Computed values

r²SCAN+rVV10 gives GdOBr (space group P4/nmm, No. 129) (temperature: 300 K) an a-axis phonon thermal conductivity κ_ph of 9.6 W/mK, a lattice contribution to the b-axis thermal conductivity of 9.6 W/mK and a lattice thermal conductivity along the c axis of 1.2 W/mK.
r²SCAN+U predicts that Mn₂ScInO₆ (space group R3, No. 146) (temperature: 600 K) has an a-axis phonon thermal conductivity κ_ph of 4.0 W/mK, a lattice contribution to the b-axis thermal conductivity of 4.0 W/mK and a lattice thermal conductivity along the c axis of 4.0 W/mK.
r²SCAN+rVV10 gives PtSnS₄ (space group P2/m, No. 10) (temperature: 300 K) an a-axis phonon thermal conductivity κ_ph of 36 W/mK, a lattice contribution to the b-axis thermal conductivity of 42 W/mK and a lattice thermal conductivity along the c axis of 2.2 W/mK.
DFT-r2SCAN gives Sr₃ZnPdO₆ (space group R3̄c, No. 167) (temperature: 300 K) an a-axis phonon thermal conductivity κ_ph of 2.1 W/mK, a lattice contribution to the b-axis thermal conductivity of 2.1 W/mK and a lattice thermal conductivity along the c axis of 3.3 W/mK.
r²SCAN+rVV10 gives GeSiS₃ (space group P2₁/c, No. 14) (temperature: 300 K) a lattice contribution to the thermal conductivity of 1.8 W/mK, a phonon thermal conductivity of the isotopically pure crystal of 1.9 W/mK, a phonon thermal conductivity κ_ph in grains of size 100 nm of 1.3 W/mK, a lattice thermal diffusivity of 1.2 mm²/s, a constant-volume heat capacity of 1.53 MJ/(m³ K) and a heat-capacity-weighted anharmonic linewidth-to-frequency ratio in percent of 2.2.
DFT-r2SCAN gives RbLiZn₂O₃ (space group P4₂/mnm, No. 136) (temperature: 300 K) an a-axis phonon thermal conductivity κ_ph of 2.8 W/mK, a lattice contribution to the b-axis thermal conductivity of 2.8 W/mK and a lattice thermal conductivity along the c axis of 6.0 W/mK.
DFT-r2SCAN predicts that KNaAl2O(AsO4)2 (space group Pnma) (at 300 K) has an a-axis phonon thermal conductivity κ_ph of 0.90 W/mK and a lattice contribution to the b-axis thermal conductivity of 1.6 W/mK.
DFT-r2SCAN predicts that ZrGe2 (space group Cmcm) (at 600 K) (remark: metallic, and in good metals electrons carry most of the heat; by r2SCAN, their part is 27 W/(m K) at 300 K; the lattice part leaves out scattering by electrons, so may be too high) has an a-axis phonon thermal conductivity κ_ph of 8.2 W/mK, a lattice contribution to the b-axis thermal conductivity of 3.3 W/mK and a lattice thermal conductivity along the c axis of 9.2 W/mK.
r²SCAN+U gives Ni₂Mn₃O₈ (space group C2/m, No. 12) (temperature: 300 K) an a-axis phonon thermal conductivity κ_ph of 17 W/mK, a lattice contribution to the b-axis thermal conductivity of 32 W/mK and a lattice thermal conductivity along the c axis of 33 W/mK.
r²SCAN+U gives CoFeGe₂O₆ (space group C2/c, No. 15) (temperature: 600 K) a lattice contribution to the thermal conductivity of 4.1 W/mK, a phonon thermal conductivity of the isotopically pure crystal of 4.1 W/mK, a phonon thermal conductivity κ_ph in grains of size 100 nm of 3.2 W/mK, a lattice thermal diffusivity of 1.2 mm²/s, a constant-volume heat capacity of 3.37 MJ/(m³ K) and a heat-capacity-weighted anharmonic linewidth-to-frequency ratio in percent of 3.6.
DFT-r2SCAN predicts that Ca₃GeN₃ (space group R3̄, No. 148) (temperature: 300 K) has a lattice contribution to the thermal conductivity of 6.9 W/mK, a phonon thermal conductivity of the isotopically pure crystal of 7.0 W/mK, a phonon thermal conductivity κ_ph in grains of size 100 nm of 4.4 W/mK, a lattice thermal diffusivity of 3.3 mm²/s, a constant-volume heat capacity of 2.09 MJ/(m³ K) and a heat-capacity-weighted anharmonic linewidth-to-frequency ratio in percent of 1.6.
DFT-r2SCAN gives PrP₅ (space group P2₁/m, No. 11) (temperature: 600 K) a lattice contribution to the thermal conductivity of 3.0 W/mK, a phonon thermal conductivity of the isotopically pure crystal of 3.0 W/mK, a phonon thermal conductivity κ_ph in grains of size 100 nm of 2.1 W/mK, a lattice thermal diffusivity of 1.6 mm²/s, a constant-volume heat capacity of 1.81 MJ/(m³ K) and a heat-capacity-weighted anharmonic linewidth-to-frequency ratio in percent of 2.4.
r²SCAN+rVV10 predicts that CdS (space group R3m, No. 160) (temperature: 300 K) has an a-axis phonon thermal conductivity κ_ph of 9.3 W/mK, a lattice contribution to the b-axis thermal conductivity of 9.3 W/mK and a lattice thermal conductivity along the c axis of 9.0 W/mK. Measurements on CdS (greenockite, P63mc) find a thermal conductivity of 14 W/(m K) (in the basal plane). Measurements on CdS (phase not stated) find a thermal conductivity of 20 W/(m K) (along c, 300 K, impurities at least 1e16 cm-3).
DFT-r2SCAN gives Ni₄GeSi₃ (space group P2₁/m, No. 11) (temperature: 600 K) (remark: metallic, and in good metals electrons carry most of the heat; by PBEsol, their part is 74 W/(m K) at 300 K; the lattice part leaves out scattering by electrons, so may be too high) an a-axis phonon thermal conductivity κ_ph of 4.2 W/mK, a lattice contribution to the b-axis thermal conductivity of 3.7 W/mK and a lattice thermal conductivity along the c axis of 3.9 W/mK.
r²SCAN+U predicts that ZnNiAl₄O₈ (space group R3m, No. 160) (temperature: 600 K) has a lattice contribution to the thermal conductivity of 3.4 W/mK, a phonon thermal conductivity of the isotopically pure crystal of 3.4 W/mK, a phonon thermal conductivity κ_ph in grains of size 100 nm of 3.2 W/mK, a lattice thermal diffusivity of 0.86 mm²/s, a constant-volume heat capacity of 3.94 MJ/(m³ K) and a heat-capacity-weighted anharmonic linewidth-to-frequency ratio in percent of 4.9.
DFT-r2SCAN predicts that La₃InO₆ (space group Cmc2₁, No. 36) (temperature: 600 K) has a lattice contribution to the thermal conductivity of 1.8 W/mK, a phonon thermal conductivity of the isotopically pure crystal of 1.8 W/mK, a phonon thermal conductivity κ_ph in grains of size 100 nm of 1.5 W/mK, a lattice thermal diffusivity of 0.74 mm²/s, a constant-volume heat capacity of 2.41 MJ/(m³ K) and a heat-capacity-weighted anharmonic linewidth-to-frequency ratio in percent of 6.0.